Simulation summary

With revPBE, we obtain for LiNiPO4 (Pnma) (remark: in its own antiferromagnetic order) a total magnetic moment per atom of 0.0 μB per atom. With DFT-r2SCAN, we obtain for Y6PtIn2 (P-62m, #189) a total magnetic moment per atom of 0.3 μB per atom. With DFT-r2SCAN, we obtain for La2NbO4 (I-4m2) a total magnetic moment per atom of 0.0 μB per atom. With DFT-r2SCAN, we obtain for Ag3Cd4F12 (Im-3, #204) a total magnetic moment per atom of 0.1 μB per atom. Calculations on Rb2NaNpBr6 (P21/c) with r²SCAN+U yield a total magnetic moment per atom of 0.4 μB per atom. With DFT-r2SCAN, we obtain for Cr2Si (P-3m1, #164) (remark: the magnetic order is undecided) a total magnetic moment per atom of 0.7 μB per atom. Calculations on Cr (Im-3m, #229) with DFT-r2SCAN yield a total magnetic moment per atom of 0.0 μB per atom. With r²SCAN+rVV10, we obtain for CaPbS2 (Cmmm, #65) a total magnetic moment per atom of 0.0 μB per atom. Calculations on V2SiO4 (Pnma, #62) with r²SCAN+U yield a total magnetic moment per atom of 0.0 μB per atom. With DFT-r2SCAN, we obtain for TlCoUS3 (Cmcm, #63) a total magnetic moment per atom of 0.0 μB per atom. Calculations on Ni2Pd9Bi (P4/mmm, #123) with DFT-r2SCAN yield a total magnetic moment per atom of 0.3 μB per atom. With DFT-r2SCAN, we obtain for Cd4OS3 (I-42m, #121) a total magnetic moment per atom of 0.0 μB per atom. Calculations on EuHCl (P4/nmm, #129) (+1% [110] uniaxial strain, lateral dimensions fixed) with PBE0 yield a total magnetic moment per atom of 2.3 μB per atom. Calculations on YMn3Ga9 (C2/m) (+3% uniaxial strain along [001], other dimensions held) with DFT-r2SCAN yield a total magnetic moment per atom of 0.7 μB per atom. With SOGGA, we obtain for CuNiGe3O8 (Cm, #8) a total magnetic moment per atom of 0.2 μB per atom. Calculations on C9H18Cu2N7 (P-1, #2) with r²SCAN+rVV10 yield a total magnetic moment per atom of 0.0 μB per atom. With DFT-HSE06, we obtain for L12 MnPt3 (Pm-3m) a total magnetic moment per atom of 1.3 μB per atom. As measured, MnPt3 (Pm-3m) has a saturation moment per atom of 1.01 μB (Cu3Au type, 0 K, ordered state). Calculations on CsBaCr3F12 (C2/c) with r²SCAN+U yield a total magnetic moment per atom of 0.0 μB per atom. With DFT-r2SCAN, we obtain for VRu3Si (Cmcm, #63) a total magnetic moment per atom of 0.0 μB per atom. Calculations on KGaPaCl6 (P-31c, #163) with r²SCAN+rVV10 yield a total magnetic moment per atom of 0.1 μB per atom. Calculations on MnS2 (P63mc, #186) (biaxially strained by -3.6% in the (0001) plane, cell otherwise fixed) with optB88-vdW yield a total magnetic moment per atom of 0.8 μB per atom. With HSE06+D3, we obtain for hetaerolite (ZnMn2O4) (remark: in its own antiferromagnetic order) a total magnetic moment per atom of 0.0 μB per atom. With r²SCAN+U, we obtain for wolframite-type FeVO4 a total magnetic moment per atom of 0.0 μB per atom. With DFT-r2SCAN, we obtain for Ba2YbSbO6 (Fm-3m, #225) a total magnetic moment per atom of 0.1 μB per atom. With DFT-r2SCAN, we obtain for Sc8MnZn2 (C2/m, #12) a total magnetic moment per atom of 0.0 μB per atom. Calculations on VAu3 (I4/mmm, #139) with DFT-PBEsol (remark: not the ground state) yield a total magnetic moment per atom of 0.6 μB per atom. With DFT-r2SCAN, we obtain for TiV3O4 (P-4m2, #115) (remark: the magnetic order is undecided) a total magnetic moment per atom of 0.0 μB per atom. With r²SCAN+rVV10, we obtain for Mg2Ti6Zn (I4/mmm, #139) a total magnetic moment per atom of 0.1 μB per atom. Calculations on BiO2 (Pbcn, #60) with DFT-r2SCAN yield a total magnetic moment per atom of 0.0 μB per atom. With DFT-PBEsol, we obtain for MnGa4 (Im-3m, #229) (-1% biaxial strain parallel to (110)) (remark: not the ground state) a total magnetic moment per atom of 0.1 μB per atom. Calculations on TlGd2Cu3S5 (Cmcm, #63) with DFT-r2SCAN yield a total magnetic moment per atom of 0.0 μB per atom. Calculations on the (110) surface of M-type GdTaO4 (C2/c) (9.6 Å film) with DFT-r2SCAN yield a total magnetic moment per atom of 1.2 μB per atom.